MACE-MPA-0+D3(BJ) (machine-learned potential) run on Li4Zn4As3P in Cm, #8 finished: cell volume = 381.3 Å³, number of formula units Z = 2, volume per atom = 15.89 Å³
SevenNet-l3i5+D3(BJ) (machine-learned potential) run on zinc zirconate in R3c, #161 finished: cell volume (hexagonal axes) = 358.2 Å³, number of formula units Z = 6, volume per atom = 11.94 Å³
r²SCAN+rVV10 run on silver indium ditelluride in Pna2_1, #33 finished: cell volume = 537.0 Å³, number of atoms in the cell = 16
r²SCAN run on Ti3Ni2 in P-3m1 (remark: doubtful) finished: cell volume (Z = 1) = 76.24 Å³
GGA-PBEsol run on Fe6PtPd in Cm, #8 finished: cell volume = 594.1 Å³, number of atoms in the cell = 48, volume per atom = 12.38 Å³
r²SCAN+SOC run on GaGeBi in R-3m, #166 finished: cell volume (hexagonal axes, 18 atoms) = 524.0 Å³
r²SCAN run on Pb2SnTiO6 in P4mm, #99 finished: cell volume = 132.6 Å³, number of atoms in the cell = 10, volume per atom = 13.26 Å³
r²SCAN run on Li2Cu4S3 in C2/m, #12 finished: cell volume (36 atoms) = 550.4 Å³
TM run on CoPtSi2 in Pmc2_1, #26 finished: cell volume = 103.8 Å³, number of formula units Z = 2
HSE run on Y5B in C2/m, #12 (remark: doubtful: it relaxed to a cell whose proportions differ from the given one's by over 8%) finished: cell volume (Z = 2) = 359.3 Å³
PET-OMat-S (machine-learned potential) run on Nb5Fe in P4/mmm, #123 finished: cell volume (Z = 1) = 102.5 Å³, volume per atom = 17.08 Å³
r²SCAN run on half-Heusler yttrium platinum bismuth finished: cell volume = 301.5 Å³, number of atoms in the cell = 12
r²SCAN+D3(BJ) run on H4ScNF4 in I4/mcm, #140 (remark: doubtful) finished: cell volume (Z = 4) = 396.5 Å³
MS2 run on AgAlSeS in I2_12_12_1, #24 finished: cell volume (16 atoms) = 361.3 Å³
GGA-PBEsol run on MgCdZn2S4 in I-4m2, #119 finished: cell volume = 276.6 Å³, number of atoms in the cell = 16
r²SCAN run on Ti3ZnC in Pm-3m finished: cell volume (5 atoms) = 71.40 Å³
SevenNet-0+D3(BJ) (machine-learned potential) run on Cs2K2Zn4Sb3P in Cm, #8 finished: cell volume = 737.7 Å³, number of formula units Z = 2
HSE run on HfGe2 in Cmcm finished: cell volume (Z = 4) = 213.6 Å³
GFN1-xTB (tight binding) run on ZrSi5N8 in Pm finished: cell volume (14 atoms) = 168.2 Å³
LDA run on Ca2Sn3Al in Cm, #8 finished: cell volume (12 atoms) = 302.5 Å³, volume per atom = 25.21 Å³
r²SCAN run on LiIrCdH6 in F-43m, #216 finished: cell volume (36 atoms) = 312.5 Å³
HSEsol run on ScIn3Al8Sb12 in P1 finished: cell volume (Z = 1) = 730.6 Å³, volume per atom = 30.44 Å³
r²SCAN run on CsNdNi4Ge4 in P4/mmm, #123 finished: cell volume = 203.2 Å³, number of atoms in the cell = 10
rev-vdW-DF2 run on TlInCdGeSe4 in I222, #23 finished: cell volume = 442.1 Å³, number of formula units Z = 2
r²SCAN+rVV10 run on HfTa2WO10 in P4mm, #99 finished: cell volume (Z = 1) = 199.0 Å³, volume per atom = 14.21 Å³
PET-OMat-S (machine-learned potential) run on Cs2Li4WO6 in P-3m1 finished: cell volume (13 atoms) = 180.3 Å³
SevenNet-0+D3(BJ) (machine-learned potential) run on ScAlO3 in R3c finished: cell volume (hexagonal axes) = 295.2 Å³, number of atoms in the cell = 30
GGA-PBE run on In7GaAs8 in Pm, #6 finished: cell volume (16 atoms) = 467.1 Å³
r²SCAN+rVV10 run on KPb4(AsO4)3 in P6_3, #173 finished: cell volume = 642.4 Å³, number of formula units Z = 2
r²SCAN run on Rb3CuSi4 in Pmmn, #59 finished: cell volume (16 atoms) = 493.0 Å³, volume per atom = 30.81 Å³
GGA-PBEsol run on PdAuAl2 in P-3m1, #164 finished: cell volume = 68.88 Å³, number of formula units Z = 1, volume per atom = 17.22 Å³
PET-OMat-S (machine-learned potential) run on V2SeP in P-6m2 finished: cell volume (Z = 1) = 58.18 Å³